{"compound": "tetragonal aluminium thiophosphate", "space_group": "P4̄2c, No. 112", "method": "r²SCAN and r²SCAN+rVV10", "remark": "signs depend on the cell's orientation", "electrons' part of the Pockels coefficient (r41) [pm/V]": -1.75, "electrons' part of the Pockels coefficient (r63) [pm/V]": -1.68}
{"compound": "InGeF7", "space_group": "P21", "method": "r2SCAN", "remark": "signs depend on the cell's orientation", "electrons' part of the Pockels coefficient (r61) [pm/V]": -0.06, "electrons' part of the Pockels coefficient (r32) [pm/V]": -0.01, "electrons' part of the Pockels coefficient (r41) [pm/V]": -0.04, "electrons' part of the Pockels coefficient (r12) [pm/V]": -0.06, "electrons' part of the Pockels coefficient (r63) [pm/V]": -0.04, "electrons' part of the Pockels coefficient (r52) [pm/V]": -0.04}
{"compound": "tetragonal Cu₂GaBSe₄", "space_group": "I4̄, No. 82", "method": "r2SCAN", "remark": "signs depend on the cell's orientation", "electrons' part of the Pockels coefficient (r51) [pm/V]": 2.16, "electrons' part of the Pockels coefficient (r41) [pm/V]": 1.38, "electrons' part of the Pockels coefficient (r13) [pm/V]": 2.18, "electrons' part of the Pockels coefficient (r63) [pm/V]": 1.40}
{"compound": "cubic sodium tetraselenoantimonate", "space_group": "I4̄3m, No. 217", "method": "r²SCAN and r²SCAN+rVV10", "remark": "signs depend on the cell's orientation", "electrons' part of the Pockels coefficient (r41) [pm/V]": -4.47}
{"compound": "monoclinic La₂O₂(SeO₃)", "space_group": "Pc, No. 7", "method": "r2SCAN", "remark": "signs depend on the cell's orientation", "electrons' part of the Pockels coefficient (r31) [pm/V]": 0.04, "electrons' part of the Pockels coefficient (r11) [pm/V]": -0.22, "electrons' part of the Pockels coefficient (r33) [pm/V]": 0.21, "electrons' part of the Pockels coefficient (r13) [pm/V]": 0.12, "electrons' part of the Pockels coefficient (r51) [pm/V]": 0.11, "electrons' part of the Pockels coefficient (r53) [pm/V]": 0.04}
{"compound": "tetragonal Sr₂ZnGe₂O₇", "space_group": "P4̄2₁m, No. 113", "method": "r2SCAN", "remark": "signs depend on the cell's orientation", "electrons' part of the Pockels coefficient (r41) [pm/V]": -0.03, "electrons' part of the Pockels coefficient (r63) [pm/V]": -0.03}
{"compound": "rhombohedral AlNb₃(PO₄)₆", "space_group": "R3, No. 146", "method": "r2SCAN", "remark": "signs depend on the cell's orientation", "electrons' part of the Pockels coefficient (r33) [pm/V]": 0.81, "electrons' part of the Pockels coefficient (r11) [pm/V]": 0.50, "electrons' part of the Pockels coefficient (r22) [pm/V]": -0.42, "electrons' part of the Pockels coefficient (r13) [pm/V]": -0.31, "electrons' part of the Pockels coefficient (r51) [pm/V]": -0.32, "electrons' part of the Pockels coefficient (r41) [pm/V]": 0.00}
{"compound": "orthorhombic GaPSe₂S₂", "space_group": "P222, No. 16", "method": "r²SCAN and r²SCAN+rVV10", "remark": "signs depend on the cell's orientation", "electrons' part of the Pockels coefficient (r52) [pm/V]": 1.32, "electrons' part of the Pockels coefficient (r41) [pm/V]": 1.23, "electrons' part of the Pockels coefficient (r63) [pm/V]": 1.13}
{"compound": "monoclinic ordered RuAs₁.₅P₀.₅", "space_group": "Pm, No. 6", "method": "r2SCAN", "remark": "signs depend on the cell's orientation", "electrons' part of the Pockels coefficient (r11) [pm/V]": 0.77, "electrons' part of the Pockels coefficient (r21) [pm/V]": 0.20, "electrons' part of the Pockels coefficient (r23) [pm/V]": -0.56, "electrons' part of the Pockels coefficient (r31) [pm/V]": 0.13, "electrons' part of the Pockels coefficient (r33) [pm/V]": -0.36, "electrons' part of the Pockels coefficient (r62) [pm/V]": 0.16}
{"compound": "trigonal LaNb₇O₁₉", "space_group": "P321, No. 150", "method": "r2SCAN", "remark": "signs depend on the cell's orientation", "electrons' part of the Pockels coefficient (r11) [pm/V]": -0.13, "electrons' part of the Pockels coefficient (r41) [pm/V]": 0.00}